| compound | symmetry | case | observed | functional | computed smallest direct gap [eV] |
|---|---|---|---|---|---|
| BaO | P63mc | on the lattice of PbO | unstrained BaO (NaCl type, Fm-3m): smallest direct gap = 3.98 eV (single crystal, 2 K, direct gap at X point) | DD-RSH-CAM | 5.529 |
| CsYCdCl6 | P312 | on the lattice of CsScCdCl6 | - | r²SCAN | 5.005 |